crystal & symmetry & theory & result \\
\hline
Fe$_{11}$O$_{12}$ & P$\bar{1}$ & DFT-HSE06 & cell volume V 233.5 Å³; number of formula units Z 1; volume per atom 10.15 Å³ \\
Li2LaSn & Fm-3m & DFT-r2SCAN & cell volume V (Z = 4) 348.4 Å³ \\
YSc$_{2}$GaN$_{4}$ & Pmm2 & PET-OMat-S (machine-learned potential) & cell volume V (Z = 1) 97.02 Å³ \\
LaInO & P4/nmm & PBEsol+U & cell volume V (Z = 2) 138.2 Å³ \\
PbSnBr$_{4}$ & R$\bar{3}$m & rev-vdW-DF2 & cell volume V (hexagonal axes) 625.0 Å³; number of atoms in the cell 18 \\
Ga$_{2}$InAsSb$_{2}$ & Imm2 & DFT-PBE & cell volume V (12 atoms) 360.3 Å³ \\
Ag3RhHfO5 & P-31m, #162 & DFT-r2SCAN & cell volume V 842.4 Å³; number of formula units Z 6 \\
lonsdaleite (C) & P63/mmc & rev-vdW-DF2 & cell volume V (4 atoms) 22.86 Å³; volume per atom 5.714 Å³ \\
ZrMoRu$_{2}$ & Fm$\bar{3}$m & DFT-r2SCAN & cell volume V 256.6 Å³; number of atoms in the cell 16; volume per atom 16.04 Å³ \\
NbI$_{5}$ & P$\bar{1}$ & vdW-DF3-opt2 & cell volume V (12 atoms) 447.0 Å³ \\
ZrVN$_{2}$ & Pmmn & DFT-PBE & cell volume V (8 atoms) 82.67 Å³ \\
Fe$_{5}$Si & P$\bar{3}$m1 & DFT-r2SCAN & cell volume V 68.76 Å³; number of atoms in the cell 6 \\
Nb8Pt & I4/mmm & DFT-r2SCAN & cell volume V (Z = 2) 317.5 Å³ \\
PdCu$_{2}$Bi & C2/m & r2SCAN+rVV10 & cell volume V 1596 Å³; number of formula units Z 24; volume per atom 16.63 Å³ \\
calcite-type FeBO$_{3}$ & - & DFT-PBE & cell volume V (hexagonal axes) 275.0 Å³; number of formula units Z 6; volume per atom 9.168 Å³ \\
Ga$_{2}$InNSb$_{2}$ & Imm2 & r2SCAN+SOC & cell volume V 281.7 Å³; number of atoms in the cell 12 \\
delta-V2O5 & C2/c & PBE+U & cell volume V (Z = 4) 297.4 Å³ \\
Ni$_{2}$In$_{3}$ & P$\bar{3}$m1 & PET-OMat-S (machine-learned potential) & cell volume V 90.91 Å³; number of atoms in the cell 5; volume per atom 18.18 Å³ \\
Sn$_{3}$Si$_{5}$ & Cm & DFT-PBEsol & cell volume V (16 atoms) 399.1 Å³ \\
Ca2AlSbO6 & R-3 & DFT-r2SCAN & cell volume V (hexagonal axes, 30 atoms) 331.5 Å³ \\
CrMnIrAl & F-43m & DFT-r2SCAN & cell volume V (Z = 4) 219.5 Å³; volume per atom 13.72 Å³ \\
WNbCrN$_{3}$ & R32 & SevenNet-l3i5 (machine-learned potential) & cell volume V (hexagonal axes) 360.3 Å³; number of formula units Z 6; volume per atom 10.01 Å³ \\
MgCdZnTe3 & P3m1 & DFT-PBE & cell volume V 200.3 Å³; number of formula units Z 1 \\
Ti$_{4}$Ge$_{2}$C$_{3}$ & R$\bar{3}$m & DFT-r2SCAN & cell volume V (hexagonal axes, 27 atoms) 338.6 Å³ \\